Computed values

formula	symmetry	case	functional	remark	result
SrFe2Se6	P-31m	-	HSE06 hybrid DFT	-	density of states within about 0.2 eV of the Fermi level 0.201 states/eV per atom; spin polarisation near the Fermi level -33.93 %; largest spin moment on one atom 2.642 μB
tetragonal Ca<sub>2</sub>MgSn<sub>2</sub>	P4/mbm, #127	-	r2SCAN meta-GGA	-	bulk modulus 43 GPa
Y2Cl3	C2/m	-	HSE06+SOC	-	undoped conductivity over relaxation time (best conducting, 600 K) 0.00017 ×10¹⁸ per Ω m s; undoped conductivity over relaxation time (best conducting, 900 K) 0.014 ×10¹⁸ per Ω m s
amorphous Si51H49 at 1.882 g/cm³	-	-	r²SCAN+rVV10	a learned potential made the glass	Young's modulus 54.717 GPa; mean coordination 4.000; mean bond length 2.324 Å; formation energy 0.169 eV/atom; pressure 3.567 GPa
tetragonal MgAl<sub>2</sub>GeN<sub>4</sub>	I-42m, #121	-	PET-OMat-S (machine-learned potential)	-	lowest optical phonon at the zone centre (negative if imaginary) 277.2 cm⁻¹
hexagonal BaIr<sub>3</sub>Ga<sub>2</sub>	P6/mmm, #191	-	r2SCAN meta-GGA	-	permittivity at 633 nm (ε1) -10; permittivity at 633 nm (ε2) 14
tetragonal aluminium orthovanadate	I-4, #82	-	r2SCAN meta-GGA	-	largest Pockels coefficient 2.77 pm/V; largest n3r 10.8 pm/V; largest n3r over the permittivity along the field 2.41 pm/V
monoclinic Cs<sub>2</sub>RbNpBr<sub>6</sub>	P2<sub>1</sub>/c, #14	-	r²SCAN+U	-	net magnetic moment 0.40 μB/atom
monoclinic C<sub>10</sub>H<sub>12</sub>Se<sub>4</sub>	P2<sub>1</sub>/c, #14	-	r²SCAN+rVV10	-	nearest neighbours (C–H) 1.09 Å; nearest neighbours (C–C) 1.22 Å; nearest neighbours (C–Se) 1.81 Å
rhombohedral NaZr<sub>2</sub>BiTe<sub>2</sub>	R-3m, #166	at 3 GPa	DFT (PBEsol)	-	lowest optical phonon at the zone centre (negative if imaginary) 78.54 cm⁻¹
rhombohedral Lu<sub>2</sub>Sc<sub>3</sub>In<sub>2</sub>N<sub>7</sub>	R3m, #160	-	RS-DDH+SOC	-	calculated smallest direct gap 2.129 eV
triclinic Bi<sub>2</sub>FeGaO<sub>6</sub>	P1, #1	-	HSE06 hybrid DFT	-	sizes of the largest moments within atomic spheres (Fe) 3.81 μB; sizes of the largest moments within atomic spheres (O) 0.22 μB
LaMgPdGa2	Imm2	-	r2SCAN meta-GGA	-	quadrupole coupling size (Mg) 2.57 MHz; highest NQR line (Mg) 0.690 MHz; field gradient Vzz (Pd) 8.51 ×10²¹ V/m²; field gradient's asymmetry (Pd) 0.06; quadrupole coupling size (Pd) 136 MHz; highest NQR line (Pd) 40.7 MHz
Ca<sub>0.8</sub>Ta<sub>0.2</sub>O<sub>1.11</sub>N<sub>0.12</sub> on gallium nitride	-	-	r²SCAN with hybrid band edges	a learned potential made the glass; this method failed a lab check: barrier for electrons	electron barrier 1.045 eV
PdCuSb2	P-3m1	-	r2SCAN meta-GGA	-	quadrupole coupling size (Cu) 19.8 MHz; highest NQR line (Cu) 9.89 MHz; field gradient Vzz (Sb) 5.60 ×10²¹ V/m²; field gradient's asymmetry (Sb) 0.00; quadrupole coupling size (Sb) 73.5 MHz; highest NQR line (Sb) 22.1 MHz
orthorhombic Sc<sub>3</sub>AlO<sub>6</sub>	Cmc2<sub>1</sub>, #36	-	r2SCAN meta-GGA	-	mean on site force constant (Sc) 245 N/m; mean on site force constant (Al) 458 N/m; mean on site force constant (O) 226 N/m
rhombohedral Rb<sub>2</sub>Cd(SeO<sub>3</sub>)<sub>2</sub>	R-3m, #166	carbon at the oxygen position, defect formation energy minimized over growth conditions	r²SCAN with HSE06 band edges	further charges may be stable	formation energy with Fermi level at valence band top (charge 0) 1.89 eV
trigonal YCrSbO<sub>6</sub>	P-31c, #163	-	r²SCAN+U	-	nearest neighbours (Cr–O) 1.92 Å; nearest neighbours (Sb–O) 1.98 Å; nearest neighbours (Y–O) 2.29 Å
tetragonal CaSnSe<sub>2</sub>	P4/nmm, #129	-	r²SCAN+rVV10	-	field gradient Vzz (Ca) -0.08 ×10²¹ V/m²; field gradient's asymmetry (Ca) 0.00; quadrupole coupling size (Ca) 0.079 MHz; highest NQR line (Ca) 0.017 MHz; field gradient Vzz (Sn) 6.69 ×10²¹ V/m²; field gradient's asymmetry (Sn) 0.00
trigonal Ca<sub>2</sub>CuSe<sub>3</sub>	P3m1, #156	-	PET-MAD, harmonic, on a structure that the potential relaxed and DFT didn't	-	lowest optical phonon at Γ (negative if imaginary) by a learned potential -8 cm⁻¹; highest phonon at Γ without the LO shift by a learned potential 287 cm⁻¹; lowest phonon among the waves that double the cell (negative if imaginary) by a learned potential -8 cm⁻¹; top of the phonon spectrum by a learned potential 287 cm⁻¹
trigonal RbInCrBr<sub>6</sub>	P312, #149	-	r²SCAN+U+rVV10	-	calculated band gap 0.24 eV
orthorhombic Ti<sub>3</sub>Te	Cmcm, #63	-	r2SCAN meta-GGA	-	lowest optical phonon at the zone centre (negative if imaginary) 56.80 cm⁻¹
tetragonal PdB<sub>2</sub>O<sub>4</sub>	I-42d, #122	hydrogen interstitial, defect formation energy minimized over growth conditions	r²SCAN with HSE06 band edges	-	formation energy with Fermi level at valence band top (charge +1) -0.06 eV; formation energy with Fermi level at valence band top (charge 0) 1.94 eV
tetragonal Ca<sub>3</sub>ZrPd<sub>4</sub>	P4/mmm, #123	-	r2SCAN meta-GGA	-	mean Bader basin volume (Ca) 13.7 Å³; mean Bader basin volume (Zr) 14.2 Å³; mean Bader basin volume (Pd) 28.1 Å³